First-principles data

In₂MgSe₄ [No. 121] by DFT-LDA (remark: without LO-TO splitting) => highest optical phonon frequency at Γ 292 cm^-1
Ga₇InSr₂ [No. 115] by r2SCAN meta-GGA => bulk modulus B_0 56 GPa
HfN₄Ti₂Zr [No. 10] by DFT-LDA (remark: doubtful: it includes the strain energy of another functional's geometry) => E_f -2.11 eV/atom
C₁₃H₁₁CuN₃O₅S [No. 1] by r2SCAN+rVV10 => stiffness coefficient c45 0.3 GPa, stiffness coefficient c46 -0.1 GPa, stiffness coefficient c56 -1.2 GPa
LaIrPdSn2 [P4/nmm] by r2SCAN meta-GGA => imaginary part of the dielectric constant due to interband transitions at 3 eV 8.3, imaginary part of the dielectric constant due to interband transitions at 5 eV 7.4
CsO₂Sm [No. 194] by r2SCAN meta-GGA => electric field gradient V_zz at Cs -22.8 ×10²¹ V/m², asymmetry parameter η of the Cs EFG tensor 0.00, magnitude of the Cs quadrupole coupling constant 1.89 MHz, highest nuclear quadrupole resonance frequency of cesium 0.405 MHz, electric field gradient V_zz at O 0.36 ×10²¹ V/m², asymmetry parameter η of the O EFG tensor 0.00
AlNb₄Ta [No. 12] by r2SCAN meta-GGA => hyperbolic bandwidth 0.00 eV, average interband dielectric loss factor ε″ over the 800–2500 nm band 58
As₂BaRuTa [No. 119], Mössbauer signal from 99Ru nuclei by r2SCAN meta-GGA => Ru Mössbauer shift δ (w.r.t. Ru metal) -0.49 mm/s, quadrupole coupling eQV_zz at the Ru site 0.74 mm/s, electric field gradient V_zz at Ru 9.52 ×10²¹ V/m², asymmetry parameter η of the Ru EFG tensor 0.00
HgPb₃Se₃Te [No. 160] by r2SCAN+rVV10 => calculated E_g (direct) 0.834 eV
GeVO4 [Cmmm] by r2SCAN+U => bulk/shear modulus ratio 1.79, longitudinal elastic wave velocity (v_l) 9.17 km/s, speed of sound (transverse waves) 5.19 km/s, mean sound velocity v_m 5.77 km/s, T_Debye 809 K, minimum lattice thermal conductivity 2.4 W/m-K
FeMnN₂ [No. 160] by r2SCAN meta-GGA => manganese 3d density of states at the Fermi energy per eV per manganese atom 0.66, iron 3d density of states at the Fermi energy per eV per iron atom 0.38, nitrogen 2p density of states at the Fermi energy per eV per nitrogen atom 0.20
BiMg₂Pd₄Sn [No. 166] by r2SCAN meta-GGA => imaginary part of the dielectric constant due to interband transitions at 0.5 eV 43, imaginary part of the dielectric constant due to interband transitions at 0.75 eV 24, imaginary part of the dielectric constant due to interband transitions at 1 eV 15, imaginary part of the dielectric constant due to interband transitions at 1.25 eV 13, imaginary part of the dielectric constant due to interband transitions at 1.5 eV 9.5, imaginary part of the dielectric constant due to interband transitions at 2 eV 11